Crystal, Space group, Method, Result
Ca3Y2ScTe6, "C2/m, monoclinic", r²SCAN+rVV10, occupation n_4d per Y atom 2.2; occupation n_3d per Sc atom 1.9; occupied Sc 3d band center relative to the Fermi level -2.58 eV; occupation n_5s per Te atom 1.7; occupied Te 5s band center relative to the Fermi level -12.64 eV; occupation n_5p per Te atom 4.9
Mg2RhSn, "P6_3/mmc, hexagonal", r²SCAN, occupation n_4d per Rh atom 8.7; occupied Rh 4d band center relative to the Fermi level -2.33 eV; occupation n_5s per Sn atom 1.6; occupied Sn 5s band center relative to the Fermi level -7.81 eV; occupation n_5p per Sn atom 3.4; occupied Sn 5p band center relative to the Fermi level -2.97 eV